DFT results

compound  space group  system  functional  remark  result
β-Al2O4Sr  P63  magnesium on the aluminum site (MgAl), Wyckoff site 6c, atomic coordinates 0.02, 0.34, 0.7  HSE06 hybrid DFT  -  transition level above valence band (+1/-1) 1.25 eV; transition level below conduction band (+1/-1) 4.58 eV
InAl3Sb4  P-43m  O on Sb's site  r2SCAN+rVV10 with HSE06 band edges  -  transition level above valence band (+1/-1) 0.40 eV; transition level below conduction band (+1/-1) 1.11 eV
zinc-blende CSi  -  manganese at an interstitial site (Mn_i)  r2SCAN with HSE06 band edges  further charges may be stable  transition level above valence band (+2/+1) 1.35 eV; transition level below conduction band (+2/+1) 0.88 eV; transition level below conduction band (+1/0) 0.04 eV
hexagonal La2O3  P-3m1  vacancy of O next to a vacancy of O  HSE06 hybrid DFT  -  transition level above valence band (0/-1) 4.83 eV; transition level below conduction band (0/-1) 0.48 eV
alpha-Al2O3  R-3c  Zr on Al's site  HSE06 hybrid DFT  -  transition level above valence band (+1/0) 6.14 eV; transition level below conduction band (+1/0) 1.97 eV; transition level above valence band (0/-1) 7.37 eV; transition level below conduction band (0/-1) 0.73 eV
Ag2AlBS4  I-4  S vacancy  HSE06 hybrid DFT  further charges may be stable  transition level above valence band (+2/0) 0.95 eV; transition level below conduction band (+2/0) 2.28 eV; transition level above valence band (0/-1) 2.54 eV; transition level below conduction band (0/-1) 0.69 eV
MgSe2Zn  I-42d  aluminum on the magnesium site (AlMg)  DD-RSH-CAM  -  transition level above valence band (+1/0) 3.80 eV; transition level below conduction band (+1/0) 0.04 eV
Ba5N6Si2  P212121  nitrogen self-interstitial (N_i)  r2SCAN with HSE06 band edges  -  transition level above valence band (+1/0) 0.79 eV; transition level below conduction band (+1/0) 1.69 eV; transition level above valence band (0/-1) 1.68 eV; transition level below conduction band (0/-1) 0.80 eV; transition level above valence band (-1/-3) 2.22 eV
2H-S2W  P63/mmc  tin on the sulfur site (SnS)  HSE06 hybrid DFT  -  transition level above valence band (+1/0) 0.00 eV; transition level below conduction band (+1/0) 1.59 eV; transition level above valence band (0/-1) 0.67 eV; transition level below conduction band (0/-1) 0.92 eV; transition level above valence band (-1/-2) 1.19 eV; transition level below conduction band (-1/-2) 0.40 eV
monoclinic HfO2  P21/c  hafnium–oxygen divacancy (VHf–VO)  PBE0  the host may rearrange around v_Hf–v_O(+1); the host may rearrange around v_Hf–v_O(0)  transition level above valence band (+1/0) 1.81 eV
AgCaS3Sc  P21/m  calcium-on-silver antisite defect (CaAg)  r2SCAN with HSE06 band edges  -  transition level above valence band (+1/0) 1.54 eV; transition level below conduction band (+1/0) 0.02 eV
BiInS3  Pnma  sulfur-on-bismuth antisite defect (SBi)  r2SCAN+rVV10 with HSE06 band edges  further charges may be stable  transition level above valence band (+1/-1) 1.14 eV; transition level below conduction band (+1/-1) 1.04 eV
BiO11Sr2V3  P-1  nitrogen on the oxygen site (N_O), 2i Wyckoff site with reduced coordinates (0.47, 0.66, 0.41)  HSE06 hybrid DFT  -  transition level above valence band (+3/+2) 0.91 eV; transition level below conduction band (+3/+2) 3.13 eV; transition level above valence band (+2/+1) 1.65 eV; transition level below conduction band (+2/+1) 2.40 eV; transition level above valence band (+1/-1) 1.88 eV; transition level below conduction band (+1/-1) 2.17 eV
NaSe2Sm  R-3m  selenium self-interstitial (Se_i)  r2SCAN+rVV10 with HSE06 band edges  further charges may be stable; 4f levels left out  transition level above valence band (+2/0) 0.40 eV; transition level below conduction band (+2/0) 2.14 eV; transition level above valence band (0/-2) 2.43 eV; transition level below conduction band (0/-2) 0.11 eV
Ba2NdO6Sb  R-3  silicon on the antimony site (SiSb)  r2SCAN with HSE06 band edges  further charges may be stable; 4f levels left out  transition level above valence band (0/-1) 1.52 eV; transition level below conduction band (0/-1) 4.20 eV
BaO3Zr  R-3c  zirconium-on-barium antisite defect (ZrBa)  DD-RSH-CAM  -  transition level above valence band (+2/+1) 4.67 eV; transition level below conduction band (+2/+1) 1.16 eV; transition level above valence band (+1/0) 5.31 eV; transition level below conduction band (+1/0) 0.51 eV; transition level above valence band (0/-1) 5.47 eV; transition level below conduction band (0/-1) 0.36 eV
stannite Cu2ZnSiS4  I-42m  Cu vacancy  r2SCAN with HSE06 band edges  -  transition level above valence band (0/-1) 0.15 eV; transition level below conduction band (0/-1) 2.39 eV
2H-MoS2  -  carbon on the sulfur site paired with tungsten on the molybdenum site (CS–WMo)  HSE06 hybrid DFT  at or just beyond a band edge in HSE06  transition level above valence band (-1/-2) 1.44 eV; transition level below conduction band (-1/-2) 0.00 eV
La2O9W2  P-1  vanadium on the tungsten site, 2i Wyckoff site with reduced coordinates (0.34, 0.35, 0.8)  HSE06 hybrid DFT  -  transition level above valence band (+1/-1) 1.63 eV; transition level below conduction band (+1/-1) 2.86 eV; transition level above valence band (-1/-2) 3.21 eV; transition level below conduction band (-1/-2) 1.28 eV
Rh2O3(II)-type Ga2O3  -  gallium-site vacancy (VGa)  r2SCAN with HSE06 band edges  further charges may be stable  transition level above valence band (-2/-3) 2.38 eV; transition level below conduction band (-2/-3) 1.92 eV
w-AlN  -  carbon on the nitrogen site (CN)  HSE06 hybrid DFT  C_N(+4) may not be converged  transition level above valence band (+4/+1) 0.26 eV; transition level below conduction band (+4/+1) 5.33 eV
SSe3Zn4  P-43m  fluorine on the sulfur site (FS)  DD-RSH-CAM  -  transition level above valence band (+1/-1) 2.57 eV; transition level below conduction band (+1/-1) 0.67 eV
Al2Cu3GaSe6  C2  selenium-site vacancy (VSe), Wyckoff site 4c, atomic coordinates 0.08, 0.12, 0.17  HSE06 hybrid DFT  -  transition level above valence band (+2/0) 0.43 eV; transition level below conduction band (+2/0) 1.48 eV; transition level above valence band (0/-1) 1.29 eV; transition level below conduction band (0/-1) 0.62 eV; transition level above valence band (-1/-2) 1.71 eV; transition level below conduction band (-1/-2) 0.20 eV
pseudocubic P4Si3  P-43m  niobium on the silicon site (NbSi)  HSE06 hybrid DFT  -  transition level above valence band (+1/0) 0.06 eV; transition level below conduction band (+1/0) 0.95 eV